- CoTiW2S6 in P-62m, No. 189: r2SCAN+rVV10 magnetic moment 2.91 μB per formula unit
- Ba2Ru in P-3m1, No. 164: optB86b-vdW net magnetic moment 0.00 μB/formula unit
- TlAg2CuTe2 in C2/m, No. 12: r2SCAN+rVV10 magnetic moment 0.00 μB per formula unit
- CdTi(BO3)2 in R-3, No. 148: r2SCAN+rVV10 total spin moment 0.00 μB/formula unit
- Ag2HgGeS4 in I-4: r2SCAN+rVV10 net moment 0.00 μB per formula unit
- Rb2NpBr2Cl4 in I4/mmm: r2SCAN+rVV10 magnetic moment 0.00 μB per formula unit
- Be4PoTe3 in I-42m: r2SCAN+rVV10 total spin moment 0.00 μB/formula unit
- Er4ZnIn3 in P4/mmm, No. 123: r2SCAN+rVV10 (remark: 4f moments left out) net moment per formula unit 0.00 μB
- SrHCl (strontium hydride chloride) in P4/nmm, No. 129: r2SCAN+rVV10 total spin moment 0.00 μB per formula unit
- Sc3BN in R-3m, No. 166: r²SCAN net moment per formula unit 0.01 μB
- In2AsS in P4/mmm, No. 123: r2SCAN+rVV10 total spin moment 0.00 μB/formula unit
- KEuBeF6 in P21/m, No. 11: r²SCAN net magnetic moment 0.00 μB/formula unit
- MnAg2Au6Cu2 in C2/m, No. 12: HSE (remark: another spin order may be lower) magnetic moment 4.50 μB/formula unit
- half-Heusler ScPtSb in F-43m, No. 216: r²SCAN magnetic moment per formula unit 0.00 μB
- BaMg7Cd16Se16S8 in Pm, No. 6: HSEsol net magnetic moment 0.00 μB/formula unit
- Ag2MnFeO3 in P212121, No. 19: r²SCAN (remark: another spin order may be lower) net magnetic moment 0.88 μB per formula unit
- CaPt3P2F2 in C2/m, No. 12: r²SCAN total magnetic moment 0.00 μB/formula unit
- NHCl4 in Cm, No. 8: r2SCAN+D4 net moment per formula unit 0.00 μB
- Ta4CoFe3 in P4/mmm, No. 123: r²SCAN (remark: another spin order may be lower) net moment per formula unit 4.70 μB
- MoAlCN in P63mc, No. 186: r²SCAN net moment 0.00 μB per formula unit
- Heusler Cu2TiIn in Fm-3m: r²SCAN total spin moment 0.00 μB/formula unit
- KMn2AsS in I4mm: r2SCAN+rVV10 total magnetic moment per formula unit 0.00 μB
- Mn3GaN (manganese gallium nitride) in Pm-3m, No. 221: GGA-PBE net magnetic moment 3.08 μB/formula unit
- Fe2Cu4PtNi in Amm2, No. 38: revTPSS (remark: another spin order may be lower) total magnetic moment 6.97 μB/formula unit
- InAlS3 in P61, No. 169: r²SCAN total spin moment 0.00 μB per formula unit
- ZnIn2Al2O7 in R3m, No. 160: r²SCAN net moment 0.00 μB per formula unit
- beta-gallium monoselenide: r2SCAN+D4 magnetic moment 0.00 μB/formula unit
- KTiS2 in R-3m, No. 166: r²SCAN net moment 0.00 μB per formula unit
- LiRh in Pm-3m, No. 221: r²SCAN (remark: the magnetic order is undecided) net moment 0.37 μB per formula unit
- Bi4CdO9 in P2/c: r²SCAN total magnetic moment 0.00 μB/formula unit
- HfZr3Sn2 in P-4m2, No. 115: r²SCAN total magnetic moment 0.00 μB per formula unit
- MnNi8Cu2 in C2/m, No. 12: GGA-PBEsol (remark: another spin order may be lower) total spin moment 7.06 μB per formula unit